DFT results

r2SCAN+rVV10 predicts that WSi2(110) on BaCu2S2(001) has a minimum distance across the interface d_min of 2.23 Å and an interface dipole potential of -0.65 eV.
r2SCAN+rVV10 gives Pd-site Pt in Y2RhPd (P4/mmm) (1 in 8) an energy of substitution of -0.8 eV.
r2SCAN with HSE06 band edges gives Sn-site In in TiSn2O4 (P42/mbc) an E(+1/0) - E_VBM of 0.75 eV, a donor ionization energy (+1/0) of 1.21 eV, an acceptor ionization energy (0/-1) of 0.85 eV and an E_CBM - E(0/-1) of 1.11 eV.
DD-r2SCANH gives zinc-blende BeS (F-43m) (+2% biaxial strain in the (111) plane) a calculated minimum direct energy gap of 7.143 eV.
DFT (r2SCAN) predicts that BaBiRuO6 (P312) (at 300 K) has a phonon thermal conductivity (κ_ph) of 3.7 W m-1 K-1, a phonon thermal conductivity of the isotopically pure crystal of 3.7 W m-1 K-1, a lattice thermal conductivity κ_L for 100 nm grains of 2.8 W m-1 K-1, a thermal diffusivity due to phonons of 1.8 mm²/s, an isochoric heat capacity Cv of 2.02 MJ/(m³ K) and a heat-capacity-weighted anharmonic linewidth (% of frequency) of 1.4.
hybrid DFT (HSE06) predicts that Ba2Ag4Sn3Pb (P-4m2) (remark: doubtful: it includes the strain energy of another functional's geometry) has a heat of formation of -0.4 eV per atom.
DFT (r2SCAN) gives a neutral Cu-site vacancy in CuPtPSe2 (Cmc21) (Cu-rich) an E_f of 0.2 eV.
r2SCAN+U predicts that NiTi4O4(PO4)4 (P21/c) has a hole effective mass along b of 2.5 m_0, a hole effective mass at 11° from the c axis of 3.0 m_0 and a valence-band hole effective mass at an angle of 11° to the reciprocal axis a* of 12 m_0.
DFT (r2SCAN) predicts that Ba8Pd4Pt (R-3m) has a ρ × λ (worst axis) of 47.8 ×10⁻¹⁶ Ω m² and a spin polarization of the current of -30 %.
DFT (r2SCAN) predicts that SrIr2Ga5 (Immm) has a Re(ε) at 633 nm of -1.5 and an imaginary part of the relative permittivity at 633 nm of 17.
r2SCAN+rVV10 predicts that K2PtCl6-type Rb2ZrI6 has a D_calc of 4.48 g/cc, an energy above the convex hull of competing phases of 9 meV per atom and an atomization energy per atom of 3.21 eV per atom.
r2SCAN shifted to the HSE06 gap+SOC predicts that LiAuI2 (R-3m) has a direct-transition absorption onset at α = 1 × 10⁴ cm⁻¹ of 3.64 eV, a calculated onset–gap separation (E_onset − E_gap) of 0.80 eV, a direct-transition absorption onset at α = 10 × 10⁴ cm⁻¹ of 4.34 eV, an α_dir(589 nm) of 0.00 per μm and a theoretical maximum power conversion efficiency of a 0.5 μm thick solar cell from direct absorption of 1.1 %.
r2SCAN+SOC gives BaSr2CaSb2O (I4mm) (remark: The undoped crystal's own electrons and holes change the coefficient by 10 μV/K or more up to 10¹⁸ per cm³ at 900 K, and the second set's often at heavier doping and lower temperature too. Those values hang on the gap, and on giving electrons and holes the same relaxation time. r2SCAN usually makes a gap too narrow. HSE06 gives these bands a gap of 1.27 eV) a 600 K thermoelectric power (TEP) without doping of -184 μV K⁻¹ and a 900 K thermoelectric power (TEP) without doping of -169 μV K⁻¹.
DFT (r2SCAN) predicts that Pd7InBi2 (I4/mmm) has a N(E_F) including spin-orbit coupling of 0.28 per eV per atom.
DFT (r2SCAN) gives Ba2Pt3ZnSi4 (P-4m2) a cell volume per atom of 20 Å³ per atom.
r2SCAN+U gives AgPbPuO5 (C2/c) a calculated bandgap energy of 1.1 eV.
HSE06+SOC predicts that the GaAsSb (Sb fraction 0.875)–GaSb heterointerface, strained to GaSb (110) has a ΔE_c (GaSb relative to GaAs0.125Sb0.875) of 0.227 eV, a ΔE_v (GaAs0.125Sb0.875 relative to GaSb) of -0.024 eV, a calculated band gap of GaAs0.125Sb0.875 of 0.390 eV and a calculated band gap of GaSb of 0.593 eV.
r2SCAN+U gives MgCrBO4 (Pnma) (at 600 K) a median speed of heat-carrying phonons along the highest-κ direction of 4.1 km/s and a median lifetime of the phonons responsible for heat conduction along the easiest heat-flow direction of 3.8 ps.
HSE06+SOC predicts that SrGe2 (P-3m1) has a n_i at 300 K of 1.6e+20 cm⁻³, a n_i at 600 K of 1.8e+20 cm⁻³ and a n_i at 900 K of 2.2e+20 cm⁻³.
r2SCAN+SOC gives n-type carriers in monoclinic Cu2SiS3 (remark: The undoped crystal's own electrons and holes change the coefficient by 10 μV/K or more up to 10¹⁸ per cm³ at 900 K, and the second set's often at heavier doping and lower temperature too. Those values hang on the gap, and on giving electrons and holes the same relaxation time. r2SCAN usually makes a gap too narrow. HSE06 gives these bands a gap of 1.75 eV) a Seebeck coefficient (1e+18 cm⁻³ doping, 900 K) of -532 μV K⁻¹, a Seebeck coefficient (1e+19 cm⁻³ doping, 900 K) of -505 μV K⁻¹, a Seebeck coefficient (1e+20 cm⁻³ doping, 900 K) of -312 μV K⁻¹ and a Seebeck coefficient (1e+21 cm⁻³ doping, 900 K) of -126 μV K⁻¹.
r2SCAN+D3(BJ) gives 2H-tin disulfide (+2.4% uniaxial strain along [11-20]) a strain energy of 4.703 meV per atom and a σ (uniaxial, tension positive) of 2.708 GPa.
r2SCAN+U predicts that Ba2FeF6 (Cmce) has a formation energy relative to the convex hull of 49 meV per atom and a D_calc of 4.55 g/cc.
r2SCAN+U gives FeTi4(PO4)6 (P-1) an elastic constant C44 of 66.3 GPa, an elastic constant C55 of 60.7 GPa, an elastic constant C66 of 55.2 GPa, an elastic constant C14 of -1.6 GPa, an elastic constant C15 of -10.6 GPa and an elastic constant C16 of -10.6 GPa.
DFT (r2SCAN) predicts that BaHg(SeO3)2 (R-3) has a Ba 5p PDOS per atom integrated over occupied states of 6.0, a centroid of the occupied Ba 5p PDOS (E_VBM = 0) of -10.96 eV, a Hg 5d PDOS per atom integrated over occupied states of 9.9, a centroid of the occupied Hg 5d PDOS (E_VBM = 0) of -4.97 eV, a Se 4p PDOS per atom integrated over occupied states of 2.2 and a centroid of the occupied Se 4p PDOS (E_VBM = 0) of -4.88 eV.